DFT results

Ca2HgC3N6 (C2/m, no. 12); r2SCAN meta-GGA; mean distance d_avg of the 6 nearest atoms from the Ca site: 2.449 Å